Calculated properties

* Cd3CS (Pmmm, No. 47): SevenNet-l3i5 (machine-learned potential) cell volume V 106.5 Å³, number of atoms in the cell 5, volume per atom 21.29 Å³
* SrHSI (P63mc): r²SCAN cell volume V (8 atoms) 241.4 Å³, volume per atom 30.17 Å³
* ZnMn2C (P63/mmc, No. 194): r²SCAN cell volume V 90.40 Å³, number of formula units Z 2
* WTaO4 (Cmmm, No. 65): PET-OMAD-S (machine-learned potential) cell volume V 135.8 Å³, number of formula units Z 2